Crystal; Space group; Case; Theory; Result
Y₁₂Fe₆Bi; Im-3, cubic; -; r2SCAN; electron count per formula unit in the interstitial region 0.76
BaSrScGaSnO3; P4/nmm; (001) surface; PBEsol; E_vac − E_F 1.23 eV
Sr₃GeS₄; Pmn2₁, orthorhombic; -; r²SCAN+rVV10; "EFG V_zz (Ge) 14.9 ×10²¹ V/m²; η of the EFG at Ge 0.55; Ge NQCC (absolute value) 70.6 MHz; highest ν_NQR(Ge) 11.5 MHz"
BaGeO₃; P-1, triclinic; -; r2SCAN; calculated direct gap E_g^dir 4.14 eV